Task: estimate the r²SCAN result for Mo3CaP (P-6m2, hexagonal).
Answer: unit cell volume 92.95 Å³ and number of formula units Z 1

Q: What does r2SCAN+rVV10 give for Mg4Te2SeS (I-42m)?
A: The unit cell volume is 455.8 Å³ and the number of atoms in the cell is 16.

Q: What does GGA-PBEsol give for rock-salt CsF (Fm-3m)?
A: The conventional cell volume (Z = 4) is 211.8 Å³ and the volume per atom is 26.48 Å³.

Task: estimate the r²SCAN result for rocksalt TiC (Fm-3m, cubic).
Answer: cell volume V 81.05 Å³ and number of formula units Z 4